First-principles data

When the BaF2(111) (Fm-3m)/TaC(100) (Fm-3m) interface is calculated with r²SCAN+rVV10 (remark: this method missed its lab check), the normal component of the film's electronic dielectric tensor is 2.30.